At the r²SCAN+SOC level, orthorhombic B1 Fe1 Ir1 (Fdd2, no. 43) shows a local orbital moment on Ir for spin quantisation along the a axis of 0.023 μ_B, a local orbital moment on B for spin quantisation along the a axis of 0.002 μ_B and an orbital magnetic moment of boron with spins along the b axis of 0.001 μ_B. According to r²SCAN, orthorhombic Ge1 Ir5 Ti2 (Pbam, no. 55) has a 3d-projected electron count per Ti site in the occupied bands of 2.8, an occupied Ti 3d band center relative to the Fermi level of -3.33 eV, a 5d-projected electron count per Ir site in the occupied bands of 8.0, an occupied Ir 5d band center relative to the Fermi level of -3.67 eV, a 4s-projected electron count per Ge site in the occupied bands of 1.4 and an occupied Ge 4s band center relative to the Fermi level of -10.46 eV. According to r²SCAN, α-quartz-type GaAsO4 (P3121) (at 600 K) has a third- to second-order force ratio F3/F2 in percent at classical thermal displacements of 22, a percent 4-phonon contribution to τ⁻¹ of heat-carrying phonons of 42 and a tunnelling contribution as a percentage of thermal conductivity of 27. According to r²SCAN, the Mössbauer hyperfine parameters of 119Sn in hexagonal Sc1 Sn1 Zn1 (P6_3/mmc, no. 194) has a Sn Mössbauer isomer shift with respect to CaSnO3 or SnO2 of 1.67 mm/s, a QS(Sn) of -0.23 mm/s, a principal EFG component Vzz at the Sn site of 2.74 ×10²¹ V/m² and a (Vxx − Vyy)/Vzz at the Sn site of 0.00. According to r²SCAN, tetragonal Eu1 Li1 O8 S2 (P-4n2, no. 118) has a theoretical density of 3.29 g/cm3. At the r²SCAN level, orthorhombic B1 C2 Ti4 (Cmcm, no. 63) shows an interband ε2 averaged over 800–2500 nm of 26. According to MS2, tetragonal Cu1 Ti2 (I4/mmm, no. 139) has a mean density of states in a window of roughly ±0.2 eV centred on EF of 0.477 states/eV per atom and a mean Fermi speed of 3.499 10⁵ m/s. According to r²SCAN+U, monoclinic Co1 O5 Pu1 Sr1 (C2/c, no. 15) has a Co local moment of 2.41 μ_B and a Pu local moment of 2.22 μ_B.